Simulation summary

| compound | space group | functional | result |
|---|---|---|---|
| TiNi$_2$Al | Fm-3m | DFT-PBE | unit cell volume 205.2 Å³; number of formula units Z 4 |
| Rb$_2$ThSe$_3$ | C2/m | r2SCAN+rVV10 | volume of the conventional unit cell 823.7 Å³; number of formula units Z 4; volume per atom 34.32 Å³ |
| Ru$_2$Co$_8$In$_5$Ga | I4/mmm | SevenNet-0 (machine-learned potential) | conventional cell volume (32 atoms) 461.0 Å³ |
| La$_2$SnO | Cmcm | DFT-r2SCAN | unit cell volume 443.2 Å³; number of formula units Z 4; volume per atom 27.70 Å³ |
| Na₆AuTe₂F | Fm3̄m, no. 225 | DFT-PBE | cell volume 1026 Å³; number of atoms in the cell 40 |
| Ti$_6$Al$_3$C$_2$N | P6$_3$22 | DFT-r2SCAN | volume of the unit cell (Z = 2) 326.5 Å³; volume per atom 13.61 Å³ |
| BaRu2Sb2 | I4/mmm | DFT-r2SCAN | volume of the unit cell 246.4 Å³; number of formula units Z 2; volume per atom 24.64 Å³ |
| Ti$_5$MoZn$_4$ | P4/mmm | SevenNet-l3i5 (machine-learned potential) | cell volume (10 atoms) 157.3 Å³ |
| ThPtGa | P-62m | DFT-r2SCAN | cell volume V 191.2 Å³; number of formula units Z 3 |
| Cd4SiGeO8 | F-43m | MACE-MPA-0 (machine-learned potential) | unit-cell volume 702.6 Å³; number of formula units Z 4 |
| YbFe2O4 | R-3m | r2SCAN+D3 | volume of the unit cell (hexagonal axes, Z = 3) 253.9 Å³ |
| AlBN$_2$ | Amm2 | rev-vdW-DF2 | unit cell volume 85.16 Å³; number of atoms in the cell 8; volume per atom 10.65 Å³ |